Ti2MoC2 (Cm) | PBEsol | unit cell volume (10 atoms): 113.9 Å³
Ag2HgSnS2TeSe (Cm) | r2SCAN | unit cell volume: 442.9 Å³ | number of formula units Z: 2
MgSn5Se6 (Cmm2) | LDA | unit cell volume: 612.9 Å³ | number of formula units Z: 2 | volume per atom: 25.54 Å³
RbNiVO4 (R-3) | r2SCAN+U | unit cell volume (hexagonal axes): 656.9 Å³ | number of formula units Z: 6